{"formula": "hexagonal CoV", "sg": "P6_3/mmc, hexagonal", "xc": "PBEsol+DMFT", "electronic heat capacity coefficient γ [mJ/(mol K²)]": 13.082}
{"formula": "Ag2Ga13", "sg": "R-3m", "xc": "r2SCAN meta-GGA", "energy above hull [meV/atom]": 111, "cohesive energy [eV/atom]": 2.73, "states at Fermi level [per eV per atom]": 0.31, "unenhanced Sommerfeld coefficient [mJ/(mol K²)]": 10.9, "density [g/cm³]": 6.46}